Sr₂LuBiO₆ in C2/m, (010) plane strained biaxially by +1.6%, remaining dimensions unchanged by HSE06 hybrid DFT -> calculated band gap 3.43 eV